1. NbTa3Hf2C6 [P-3m1, No. 164]: DFT-PBEsol electron-phonon resistivity at 300 K 22.5 μΩ cm
2. CuGePSe [R3m, No. 160]: DFT (r2SCAN) Drude plasma energy ħΩ_p 1.47 eV, rms electron group velocity at EF 3.83 ×10⁵ m/s, figure of merit ρ0λ 91.0 ×10⁻¹⁶ Ω m², lowest Drude plasma frequency 1.10 eV, maximum plasma energy ħω_p 1.63 eV, ρλ along the most favorable axis 77.1 ×10⁻¹⁶ Ω m²
3. Cd2Pt [Cmcm, No. 63]: DFT (r2SCAN) density of electronic states g(E) within roughly 0.2 eV on either side of the Fermi level 0.321 states/eV per atom, isotropically averaged Drude plasma energy 7.199 eV, directionally averaged resistivity–mean free path product 10.39 10⁻¹⁶ Ω m²
4. ZnPd3Ag2 [P4/mmm, No. 123]: PET-OMat-S (machine-learned potential) (remark: without LO-TO splitting) highest optical phonon frequency at Γ 203 cm^-1
5. HfPSe [P4/nmm, No. 129]: r2SCAN+rVV10 calculated band gap including spin-orbit coupling 0.00 eV
6. AlZr4Ge [I422, No. 97]: DFT (r2SCAN) formation energy per atom -0.60 eV/atom
7. PuPb2TlCl8 [Pmmm, No. 47]: r2SCAN+rVV10 a-axis electron effective mass 31 m_e
8. ZrCs2Cl4Br2 [C2/m, No. 12]: vdW-DF2 volume 34.2 Å³/atom
9. Ca4Ru2O9 [P21/c], (10-1) surface, ending in O over Ca3O, from the bulk band edges: DFT (r2SCAN) surface EA 2.98 eV
10. IrSiTe [P21/c, No. 14]: r2SCAN with spin–orbit coupling (remark: The undoped crystal's own electrons and holes change the coefficient by 10 μV/K or more up to 10¹⁸ per cm³ at 900 K, and the second set's often at heavier doping and lower temperature too. Those values hang on the gap, and on giving electrons and holes the same relaxation time. r2SCAN usually makes a gap too narrow. HSE06 gives these bands a gap of 1.51 eV) intrinsic Seebeck coefficient at 600 K 399 μV K⁻¹, intrinsic Seebeck coefficient at 900 K 251 μV K⁻¹
11. Pmn21 Cu2MgSiSe4(010) on C2/m BiS2(10-1): r2SCAN+rVV10 with HSE06 band edges valence-band offset (Cu2MgSiSe4 minus BiS2) 0.53 eV
12. InAu4 [C2/m, No. 12]: DFT (r2SCAN) elastic tensor component C46 -0.1 GPa